Computed values

- RbCdScN2 [P-4m2]: LDA conventional cell volume 99.41 Å³, number of atoms in the cell 5, volume per atom 19.88 Å³
- Ca5PdAg4 [P4/mmm]: LDA conventional cell volume 222.2 Å³, number of formula units Z 1, volume per atom 22.22 Å³
- Rh4Ni3PtGe4 [P-43m]: PBEsol conventional cell volume 175.1 Å³, number of formula units Z 1
- Rb2Ni3MnF12 [R-3m]: PBE+U conventional cell volume (hexagonal axes, Z = 3) 831.1 Å³
- LiAgTa2O6 [R3]: PBEsol conventional cell volume (hexagonal axes) 342.3 Å³, number of formula units Z 3
- RbNa2H3 [Immm]: r2SCAN+D4 conventional cell volume (Z = 2) 217.3 Å³
- Mg2Si [Fm-3m]: PET-OMat-S (machine-learned potential) conventional cell volume 258.0 Å³, number of formula units Z 4
- ZnPd3Cu2 [P-3m1]: r²SCAN conventional cell volume 80.79 Å³, number of formula units Z 1
- La3Os2O10 [C2/m]: r²SCAN conventional cell volume (30 atoms) 395.4 Å³
- Ti2Pt8Zn3InGa2 [I4/mmm]: PBEsol conventional cell volume (32 atoms) 474.8 Å³
- Li3BN2 [P42/mnm]: HSE06 conventional cell volume 110.5 Å³, number of atoms in the cell 12, volume per atom 9.210 Å³
- Na3PO4 [I-42m]: LDA conventional cell volume (16 atoms) 208.0 Å³
- Bi2Se2S [Pnma]: HSE06+D3 conventional cell volume 508.0 Å³, number of formula units Z 4
- ordered Sn0.25Si0.75 [P-4m2]: GFN1-xTB (tight binding) conventional cell volume 96.46 Å³, number of atoms in the cell 4, volume per atom 24.11 Å³
- Rb2Te3 [Pnma]: r2SCAN+rVV10 conventional cell volume (Z = 4) 803.0 Å³
- YAlO3 [I4/mcm]: PBE conventional cell volume (20 atoms) 205.9 Å³